| Crystal | Symmetry | Functional | Wire grid's extinction ratio at 193 nm [dB] | Wire grid's transmittance at 193 nm [%] |
|---|---|---|---|---|
| Bi4InTe7 | P-3m1 | Meep, on r2SCAN | 10.5 | 24 |